With r²SCAN, we obtain for LiSbO2 in C2/c a mean distance from the Li site to its 6 nearest neighbours of 2.255 Å.